Calculated properties

Crystal	Symmetry	Case	Method	Remark	Result
AlTi2Sb3	P-4m2	-	r2SCAN meta-GGA	-	modulus of elasticity in shear 72.5 GPa; E-modulus 175 GPa; Poisson's ratio (μ) 0.20; mass per unit volume 6.64 g/cm^3; bulk modulus under hydrostatic loading 98.3 GPa; A_U 0.19
Y5CTe5	C2/m	-	r²SCAN+rVV10	-	bare Drude plasma energy 2.43 eV; smallest principal Drude plasma energy ħω_p 2.07 eV; lowest plasmon energy 0.96 eV; spectral width of the transmission window above the plasmon 0.65 eV; solar-weighted absorptance of an optically thick sample 70 %; T_lum (film thickness 10 nm) 49 %
La2Ir5P3	Ibam	193Ir Mössbauer spectrum	r2SCAN meta-GGA	-	mean isomer shift δ with respect to metallic iridium 0.08 mm/s
Y2Sc2CBi2	I4/mmm	-	r2SCAN meta-GGA	-	absolute value of the spin moment μ_S at the Sc site (SOC included) 0.21 Bohr magnetons; spin contribution to the total magnetic moment with SOC 1.62 μB per formula unit
SnTi3B	P63/mmc	-	r2SCAN meta-GGA	-	reflectivity at 450 nm 51 %; reflectivity at 550 nm 39 %; reflectivity at 633 nm 45 %; reflectivity at 650 nm 46 %
Cu6AgLa4S10	P-1	-	r2SCAN meta-GGA	-	occupied Cu 3d band center relative to the Fermi level -2.09 eV; S 3p PDOS per atom integrated over occupied states 4.8; occupied S 3p band center relative to the Fermi level -3.28 eV
SnCa	Cmcm	-	r2SCAN meta-GGA	-	electron-phonon coupling strength 0.29; Σλ_ν/λ for the three lowest phonon branches (ν = 1–3) 39 %; superconducting T_c 0.00 K; anisotropic superconducting transition temperature 0.00 K; γ (with electron-phonon mass enhancement) 2.3 mJ/(K² mol of formula units); electronic density of states N(E_F) for both spin directions 0.39 per eV per atom
cubic perovskite TaSrO3	-	-	r2SCAN meta-GGA	-	theoretical E_g^SOC 0.00 eV
C-for-N substitution at the TiN(111)/GaN(10-10) interface	-	3.03 × 10¹⁴ atoms per square centimeter	r2SCAN meta-GGA	a lone dopant may differ; an idealized interface; this method failed its lab check on Si and Ge	n-type Schottky barrier height 0.85 eV; barrier height for hole injection from the contact 1.50 eV
NiLi2OF2(0 0 1) surface	P4/nmm	-	HSE06, as a correction to r²SCAN+rVV10	-	surface ionisation energy calculated with HSE06 5.09 eV; depth of the HSE06 conduction band edge below the vacuum level at the most stable surface 0.37 eV
PdIr2Zr	P4/mmm	-	r2SCAN meta-GGA	-	formation energy from the elements -0.73 eV atom⁻¹
Sc6FeAg2	Amm2	-	r2SCAN meta-GGA	elastically unstable	elastic constant C44 -1.7 GPa; elastic constant C55 30.7 GPa; elastic constant C66 30.3 GPa
K2PI5	I4mm	-	HSE06 hybrid DFT	-	theoretical min. direct gap 2.56 eV; theoretical E_g^SOC 2.18 eV; theoretical direct band gap with SOC 2.39 eV
NaLiMgS2	P3m1	-	r²SCAN+rVV10	-	mass per unit volume 2.05 g/cm^3; decomposition energy (negative if stable) -6 meV atom⁻¹; energy of cohesion 3.67 eV atom⁻¹
Zn2AgPd	P4/mmm	-	r2SCAN meta-GGA	-	modulus of elasticity in shear 26.9 GPa; E-modulus 75.4 GPa; Poisson's ratio (μ) 0.40; mass per unit volume 9.71 g/cm^3; bulk modulus under hydrostatic loading 127 GPa; A_U 15
silver tetrachloroaurate	C2/c	Ag_i, Δμ from equilibrium with the host's decomposition products	r²SCAN+rVV10 with HSE06 band edges	further charges may be stable	defect formation energy at mid-gap 0.33 eV